Calculated properties

When orthorhombic IrPdZr2 (No. 38) is calculated with r2SCAN meta-GGA, the optical dielectric constant (real part, 633 nm) is 2.1 and the dielectric loss factor ε″ at 633 nm wavelength is 22.

When tetragonal CdGeHgSe4 (No. 82) is calculated with r2SCAN+rVV10 shifted to the HSE06 gap, the theoretical offset of the absorption onset above the band gap is 0.05 eV, the direct absorption onset at α = 10 μm⁻¹ is 2.57 eV, the α at 589 nm (direct transitions only) is 5.0 per μm and the photovoltaic efficiency limit of a 0.5 μm film from direct optical transitions is 29.7 %.

When p-type carriers in tetragonal Cu2O2SeTeY2 (No. 99) is calculated with HSE06 with spin–orbit coupling, the (PF/τ)_max (300 K) is 38 ×10¹⁰ W/(m K² s), the (PF/τ)_max (600 K) is 73 ×10¹⁰ W/(m K² s) and the (PF/τ)_max (900 K) is 95 ×10¹⁰ W/(m K² s).

When substitutional Mn on the Rh site (Mn_{Rh}) in cubic Rh2Se4Zn (No. 227) is calculated with r2SCAN with HSE06 band edges, the PL band width W(300 K) for electron capture by the +1 state is 0.18 eV.